Q: What does r2SCAN give for Y2HfSi in P42/n?
A: The cell volume V is 777.3 Å³ and the number of formula units Z is 8.

Q: What does MS-B86bl give for Hf2SnN MAX phase in P63/mmc, #194?
A: The cell volume V is 131.7 Å³ and the number of atoms in the cell is 8.

Q: What does PW91 give for SnPbSi6 in R3m?
A: The cell volume V (hexagonal axes, 24 atoms) is 587.1 Å³ and the volume per atom is 24.46 Å³.

Q: What does r2SCAN+rVV10 give for rhombohedral Co3GeSi4 in R3, #146?
A: The cell volume V (hexagonal axes, 24 atoms) is 286.9 Å³.

Task: estimate the r2SCAN result for orthorhombic HfZrSi in Fmmm, #69.
Answer: cell volume V 454.8 Å³, number of atoms in the cell 24 and volume per atom 18.95 Å³

Task: estimate the LDA result for tetragonal RbAgC2 in P4/mmm, #123.
Answer: cell volume V (4 atoms) 98.22 Å³

Q: What does r2SCAN give for marcasite-type CrSb2?
A: The cell volume V (Z = 2) is 140.8 Å³.

Task: estimate the PBEsol result for trigonal GaB2NSb2 in P3m1, #156.
Answer: cell volume V 96.23 Å³, number of atoms in the cell 6 and volume per atom 16.04 Å³

Task: estimate the PBE+D3(BJ) result for tetragonal ScPd5I2 in I4/mmm, #139.
Answer: cell volume V (16 atoms) 319.6 Å³

Q: What does rev-vdW-DF2 give for trigonal ZrSeS in P-3m1, #164?
A: The cell volume V is 284.0 Å³ and the number of formula units Z is 4.

Q: What does r2SCAN+rVV10 give for monoclinic Bi3Sb5Te3Se9 in P21/m, #11?
A: The cell volume V is 1214 Å³, the number of atoms in the cell is 40 and the volume per atom is 30.36 Å³.

Q: What does PBEsol give for triclinic Ag2Mo2O7?
A: The cell volume V is 286.2 Å³ and the number of atoms in the cell is 22.

Task: estimate the PBEsol result for monoclinic HfSnC2 in Cm, #8.
Answer: cell volume V (24 atoms) 386.8 Å³ and volume per atom 16.12 Å³

Q: What does PBEsol give for Si5C3 in P3m1?
A: The cell volume V (Z = 1) is 96.89 Å³.

Task: estimate the r2SCANh result for triclinic Ti8TaSi15O47N in P1, #1.
Answer: cell volume V 844.6 Å³, number of formula units Z 1 and volume per atom 11.73 Å³

Q: What does SevenNet-l3i5+D3(BJ) (machine-learned potential) give for beta-quartz GeO2?
A: The cell volume V is 148.9 Å³ and the number of formula units Z is 3.

Task: estimate the optB88-vdW result for trigonal ZrSnS4 in P-3m1, #164.
Answer: cell volume V 138.2 Å³ and number of formula units Z 1

Task: estimate the WC result for Ta2AuLi in Pmmm.
Answer: cell volume V 65.19 Å³ and number of atoms in the cell 4

Q: What does MACE-MPA-0 (machine-learned potential) give for SnSiNi6Ge4 in P6/mmm?
A: The cell volume V is 173.8 Å³, the number of formula units Z is 1 and the volume per atom is 14.49 Å³.

Q: What does r2SCAN give for tetragonal HfV2In4 in I4/mmm, #139?
A: The cell volume V (Z = 2) is 269.3 Å³.

Q: What does r2SCAN give for LiFePb2O6 in I4/m?
A: The cell volume V is 220.4 Å³, the number of atoms in the cell is 20 and the volume per atom is 11.02 Å³.

Q: What does rVV10 give for L12 Ni3Ge?
A: The cell volume V is 46.64 Å³ and the number of formula units Z is 1.

Task: estimate the HSE06 result for tetragonal Ca4Cu8GaGeAs6 in I-42m, #121.
Answer: cell volume V 708.6 Å³, number of atoms in the cell 40 and volume per atom 17.71 Å³

Task: estimate the PBEsol result for Hf3TiS8 in C2/m.
Answer: cell volume V 493.8 Å³ and number of formula units Z 2

Task: estimate the PBEsol result for trigonal Ru3Ir in P-3m1, #164.
Answer: cell volume V (Z = 2) 108.1 Å³

Task: estimate the r2SCAN result for cubic Cd2SiO4 in Fd-3m, #227.
Answer: cell volume V 656.9 Å³ and number of formula units Z 8

Task: estimate the PET-OMat-S (machine-learned potential) result for tetragonal AgLiCuS2 in I-4m2, #119.
Answer: cell volume V (Z = 2) 165.6 Å³

Q: What does PBE give for WC-type MoN?
A: The cell volume V is 20.32 Å³, the number of atoms in the cell is 2 and the volume per atom is 10.16 Å³.

Q: What does PBE give for LaYTaNbO8 in C2?
A: The cell volume V is 320.1 Å³ and the number of formula units Z is 2.

Q: What does PET-MAD-S 1.6+D3(BJ) (machine-learned potential) give for rhombohedral C5N4 in R3c, #161?
A: The cell volume V (hexagonal axes, Z = 6) is 856.0 Å³ and the volume per atom is 15.85 Å³.

Q: What does r2SCAN give for CsSn4Bi3 in P4/mmm?
A: The cell volume V is 297.5 Å³ and the number of formula units Z is 1.

Task: estimate the HSE06 result for monoclinic K2CP2 in C2/m, #12.
Answer: cell volume V (Z = 2) 297.1 Å³